TiN(001) on KBr(110) (rock salt structure); r2SCAN+rVV10 (remark: this method failed a lab check: a work of adhesion's change between two substrates); work of separation W_sep 0.36 J m-2; interfacial work of adhesion (bounded above by 2γ of the metal) 0.36 J m-2; contact angle θ 143 deg
C3H5BrN2O (space group P21/c); r2SCAN+rVV10; bulk modulus B 16 GPa
TiW (space group Cmmm); r2SCAN; fractional change in magnetic moment per fractional change in volume 5.05; bulk modulus 203 GPa
CsNdTe2 (space group R-3m); r2SCAN + SOC; undoped conductivity σ along lattice vector a divided by scattering time τ at 600 K 4.3e-05 ×10¹⁸ per Ω m s; undoped conductivity σ along lattice vector a divided by scattering time τ at 900 K 0.0045 ×10¹⁸ per Ω m s; conductivity-to-relaxation-time ratio (undoped, c direction, 600 K) 1.5e-05 ×10¹⁸ per Ω m s; conductivity-to-relaxation-time ratio (undoped, c direction, 900 K) 0.0015 ×10¹⁸ per Ω m s
MgAl2Si2O8 (space group Cmce, No. 64); r2SCAN; total magnetic moment per atom 0.00 μB/atom
RuGa2 (space group Fddd, No. 70); vdW-DF3-opt2; mean atomic volume 14.2 Å^3/atom
CaBe2P2 (space group P-3m1, No. 164); HSE06; p-type Fermi surface complexity factor calculated with the HSE06 hybrid functional 1.2; smallest principal hole effective mass (HSE06) 0.33 mₑ; largest eigenvalue of the HSE06 hole effective mass tensor 0.63 mₑ; smallest HSE06-calculated vertical energy distance from the hole band to the next band near the VB edge 0.04 eV; assured hole complexity factor calculated with the HSE06 hybrid functional 1.2; assured DOS mass md* for holes from HSE06 0.44 mₑ
Rb2CuBrCl2I (space group Amm2, No. 38); HSE06 (remark: not the ground state); electron effective mass m* 1.10 mₑ